Computed values

GFN1-xTB (tight binding) gives In2Ga2N3As in P3m1 (remark: doubtful: it relaxed to a cell whose proportions differ from the given one's by over 8%) a unit cell volume (8 atoms) of 130.3 Å³ and a volume per atom of 16.28 Å³.
TM gives L12 TaIr3 in Pm-3m a unit cell volume of 58.82 Å³, a number of formula units Z of 1 and a volume per atom of 14.71 Å³.
r2SCAN+rVV10 gives K3TeSeSCl in Pm a unit cell volume (7 atoms) of 221.6 Å³.
MS-PBEl predicts that K2PtTeSe in C2/m has a unit cell volume (20 atoms) of 628.8 Å³.
r2SCAN+rVV10 predicts that InGa2AsP2 in C2 has a unit cell volume of 541.4 Å³ and a number of formula units Z of 4.
r2SCAN+rVV10 predicts that Rb4TlSbCl12 in P4/mmm has a unit cell volume (Z = 1) of 511.9 Å³.
r²SCAN gives Li2Rh intermetallic in P6/mmm a unit cell volume (Z = 1) of 39.72 Å³.
GGA-PBEsol predicts that Pd8Cd intermetallic in I4/mmm has a unit cell volume of 269.0 Å³ and a number of atoms in the cell of 18.